Simulation summary

Calculations on TaV7 (I4/mmm, no. 139) with DFT-r2SCAN yield a near-Fermi-level density of states (DOS, window half-width ≈ 0.2 eV) of 1.655 states/eV per atom.
With r2SCAN+DMFT at 600 K with a fixed double counting, paramagnetic, we obtain for Fe4RuTi5 (P4/m, no. 83) (double counting: fixed, bands: r2scan, kelvin: 600) a PM-state E_gap (DMFT) of 0.0 eV, a mass enhancement m*/m from DFT+DMFT of 1.15, a Sommerfeld constant per formula unit calculated within DMFT of 5.5 mJ/(mol K²), a largest long-lived local moment along one axis in paramagnetic DMFT of 0.05 μ_B and a largest equal-time local moment ⟨m_z²⟩^(1/2) from dynamical mean-field theory (DMFT) of 1.58 μ_B.